Calculated properties

Compound & Symmetry & System & Theory & Surface energy per unit area [J/m^2] \\
\hline
Th2In & I4/mcm & (112) surface & r2SCAN & 1.13 \\
Yb3SiO & Pnma & (012) surface & r²SCAN+rVV10 & 1.40 \\